{"compound": "RuThSi3", "space_group": "I4mm, No. 107", "method": "r²SCAN", "Δ_SC [meV]": 0.026, "superconducting London penetration depth [nm]": 62, "ξ [nm]": 3100, "γ (with electron-phonon mass enhancement) [mJ/(K² mol of formula units)]": 5.1, "DOS at E_F summed over both spin channels [per eV per atom]": 0.32, "ħω_p [eV]": 3.7}
{"compound": "Mo2CoB2", "space_group": "Immm", "method": "r²SCAN", "Δ_SC [meV]": 0.026, "superconducting London penetration depth [nm]": 54, "ξ [nm]": 2100, "γ (with electron-phonon mass enhancement) [mJ/(K² mol of formula units)]": 8.6, "DOS at E_F summed over both spin channels [per eV per atom]": 0.54, "ħω_p [eV]": 4.2}
{"compound": "Ga4Ir4Sr3", "space_group": "I-43m, No. 217", "method": "PBEsol with spin–orbit coupling", "Δ_SC [meV]": 0.16, "spread in the pairing gap Δ [%]": 17, "superconducting London penetration depth [nm]": 110, "ξ [nm]": 210, "γ (with electron-phonon mass enhancement) [mJ/(K² mol of formula units)]": 26, "DOS at E_F summed over both spin channels [per eV per atom]": 0.66}
{"compound": "NiMoP", "space_group": "P-62m, No. 189", "method": "r²SCAN", "Δ_SC [meV]": 1.4, "spread in the pairing gap Δ [%]": 22, "superconducting London penetration depth [nm]": 98, "ξ [nm]": 15, "γ (with electron-phonon mass enhancement) [mJ/(K² mol of formula units)]": 12, "DOS at E_F summed over both spin channels [per eV per atom]": 0.96}